DFT results

According to PBE+D3, InAl$_2$Sb$_3$ [P3m1, #156] has a cell volume of 188.2 Å³, a number of formula units Z of 1 and a volume per atom of 31.36 Å³. According to r2SCAN meta-GGA, KSe [P6$_3$/mmc, #194] has a conventional cell volume (8 atoms) of 272.8 Å³ and a volume per atom of 34.10 Å³. According to HSE06+D3(BJ), chalcostibite CuSbS$_2$ has a volume of the unit cell of 315.1 Å³, a number of formula units Z of 4 and a volume per atom of 19.69 Å³. According to rVV10, ZnSbO$_2$F [P2$_1$/m, #11] has a cell volume (10 atoms) of 142.4 Å³ and a volume per atom of 14.24 Å³. According to r2SCAN meta-GGA, GdMnCu$_4$ [F-43m, #216] has a cell volume of 360.0 Å³ and a number of formula units Z of 4. According to DFT-LDA, ordered Hf$_{0.5}$Ti$_{0.5}$N [P4/mmm, #123] has a unit cell volume of 40.97 Å³ and a number of atoms in the cell of 4. According to r2SCAN meta-GGA, ScRh4In3 [Pmmm] has a volume of the conventional unit cell (8 atoms) of 131.8 Å³. According to SevenNet-l3i5 (machine-learned potential), MnNiTe$_2$ [R-3m, #166] has a cell volume V (hexagonal axes) of 237.3 Å³, a number of formula units Z of 3 and a volume per atom of 19.77 Å³. At the r2SCAN+D4 level, Hg$_2$CdCl$_2$F$_4$ [P-3m1, #164] shows a conventional cell volume of 185.9 Å³, a number of formula units Z of 1 and a volume per atom of 20.66 Å³. According to r2SCAN meta-GGA, Co$_3$PdH [Pm-3m, #221] has a unit cell volume of 49.35 Å³ and a number of atoms in the cell of 5. According to vdW-DF3-opt2, BaLaSb [I4/mmm, #139] has a unit cell volume (Z = 4) of 446.5 Å³ and a volume per atom of 37.21 Å³. At the DFT (PBE) level, KLaTe$_2$ [R-3m, #166] shows a cell volume (hexagonal axes, 12 atoms) of 476.3 Å³.